At the r²SCAN+U+rVV10 level, KCuInCl6 (C2) shows a total magnetic moment per formula unit of 1.00 μB.
At the r²SCAN+rVV10 level, BaLaPS (P4/nmm) shows a total magnetic moment per formula unit of 0.00 μB.
At the r²SCAN+U level, Fe₂Mo₂O₇(SeO₃)₂·H₂O (C2/c) shows a total magnetic moment per formula unit of 0.00 μB.
At the r²SCAN+rVV10 level, K₂GeSe₃ (P1̄) shows a total magnetic moment per formula unit of 0.00 μB.
According to r2SCAN meta-GGA, Y₈P₃S₄ (C2/m) has a total magnetic moment per formula unit of 0.00 μB.
At the DFT (PBEsol) level, KUCuSe3 (Cmcm) shows a total magnetic moment per formula unit of 2.00 μB.
At the PBE+U level, MnCrO₄ (Cmcm) shows a total magnetic moment per formula unit of 5.00 μB.
According to r2SCAN meta-GGA, FePd8 (I4/mmm) has a total magnetic moment per formula unit of 6.3 μB.
At the r2SCAN meta-GGA level, BiHf8Zr7O32 (Cm) shows a total magnetic moment per formula unit of 0.00 μB.
According to r2SCAN meta-GGA, Ni4Fe4PdS8 (F-43m) has a total magnetic moment per formula unit of 0.00 μB.
At the optB88-vdW level, NbCo₂Ti (Fm3̄m) shows a total magnetic moment per formula unit of 2.58 μB.
At the r2SCAN meta-GGA level, Cu₂CoGeSe₄ (I4̄) shows a total magnetic moment per formula unit of 0.00 μB.